First-principles data

[PBE] Sc2InGaN4 (Cmmm), neutral Ga-site vacancy, 32-atom cell: mean radial displacement of the defect's first coordination shell (positive outward) = 0.178 Å, displacement d_max of the most displaced host atom = 0.220 Å
[LDA] Ga3Al3PSb5 (P3m1), neutral Al-site vacancy (site 1 of 3), 36-atom cell: mean radial displacement of the defect's first coordination shell (positive outward) = -0.096 Å, displacement d_max of the most displaced host atom = 0.786 Å
[PBEsol] AlCu (P4/mmm), neutral Al-site vacancy, under +1.5% of biaxial strain in the (001) plane, 32-atom cell: mean radial displacement of the defect's first coordination shell (positive outward) = -0.053 Å, displacement d_max of the most displaced host atom = 0.073 Å
[PBE+D3(BJ)] NbMoS4 (P-6m2), neutral S antisite on the Nb site, 24-atom cell: mean radial displacement of the defect's first coordination shell (positive outward) = 0.044 Å, displacement d_max of the most displaced host atom = 0.137 Å